BaLuCuTe2Se (Cmcm, No. 63) by r2SCAN+rVV10 shifted to the HSE06 gap => refractive index extrapolated to infinite wavelength 2.77, electronic dielectric constant 7.67, n at 589 nm 3.10, zero-frequency electronic birefringence Δn(0) 0.056, Δn at 589 nm 0.123, E_onset (direct absorption, α = 1/μm) 1.96 eV
CaV2O6 (C2/m, No. 12) by r2SCAN shifted to the HSE06 gap => refractive index extrapolated to infinite wavelength 1.99, electronic dielectric constant 3.96, n at 589 nm 2.05, zero-frequency electronic birefringence Δn(0) 0.123, Δn at 589 nm 0.120, Abbe number (ν_d) 23
C15H16N2 (P-1, No. 2) by r2SCAN+rVV10 shifted to the HSE06 gap => refractive index extrapolated to infinite wavelength 1.83, electronic dielectric constant 3.34, n at 589 nm 1.90, zero-frequency electronic birefringence Δn(0) 0.444, Δn at 589 nm 0.538, Abbe number (ν_d) 15
MgIn2Se4 (P-42m, No. 111) by r2SCAN+rVV10 shifted to the HSE06 gap => refractive index extrapolated to infinite wavelength 2.46, electronic dielectric constant 6.07, n at 589 nm 2.76, zero-frequency electronic birefringence Δn(0) 0.031, Δn at 589 nm 0.033, E_onset (direct absorption, α = 1/μm) 2.11 eV